Compound & Symmetry & Method & Remark & Result \\
\hline
NaTiNI & #160 & PET-OMat-S (machine-learned potential) & - & cell volume (hexagonal axes) 224.8 Å³; number of atoms in the cell 12 \\
WCoGe & P63mc & HSE12s+SOC & - & volume of the conventional unit cell 80.61 Å³; number of formula units Z 2; volume per atom 13.44 Å³ \\
InGa$_{3}$N$_{4}$ & #156 & GFN1-xTB (tight binding) & - & volume of the unit cell 111.4 Å³; number of formula units Z 1 \\
ZnSiN2 & R3m & PBEsol & - & cell volume (hexagonal axes) 125.5 Å³; number of formula units Z 3; volume per atom 10.46 Å³ \\
C$_{3}$H$_{3}$BrN$_{2}$O$_{3}$ & #11 & r2SCAN+D3(BJ) & - & cell volume V 281.9 Å³; number of formula units Z 2 \\
WAu$_{5}$ & #189 & vdW-DF & - & conventional cell volume (6 atoms) 111.6 Å³ \\
Pb7TeBr12 & R-3 & r2SCAN+rVV10 & - & unit cell volume (hexagonal axes) 2280 Å³; number of formula units Z 3; volume per atom 38.00 Å³ \\
ScZn$_{3}$P$_{3}$ & #160 & r2SCAN & - & cell volume V (hexagonal axes) 382.0 Å³; number of formula units Z 3 \\
Y2ScAlO6 & P4/mmm & PBE & - & unit-cell volume (10 atoms) 115.9 Å³; volume per atom 11.59 Å³ \\
CoZnAl2 & Cmcm & HSE03 & doubtful & volume of the unit cell 225.7 Å³; number of formula units Z 4 \\
PmPuO$_{4}$ & #166 & r2SCAN+U & - & unit cell volume (hexagonal axes, 18 atoms) 238.3 Å³ \\
Be$_{3}$ZnSe$_{4}$ & #215 & LDA & - & unit cell volume (Z = 1) 142.2 Å³ \\